Simulation summary

With r2SCAN+U, we obtain for NaUF4 (P3) a bulk modulus of 66 GPa.
With SevenNet-l3i5 (machine-learned potential), we obtain for MgPt2In (I4/mmm) (+3% biaxial strain in the (001) plane) a lowest optical phonon at the zone centre (negative if imaginary) of 89.78 cm⁻¹.
Calculations on Al0.8125Ga0.1875N/Al0.1875Ga0.8125N, strained to AlN (0001) with HSE06 with spin–orbit coupling yield an electron barrier from the first layer into the second of -0.840 eV, a calculated first layer's gap of 5.180 eV and a calculated second layer's gap of 3.693 eV.
With r²SCAN, we obtain for K2SrHgF8 (P2/m) a hole mass (along c) of 2.1 m_e and a hole mass (normal to the bc plane) of 22 m_e.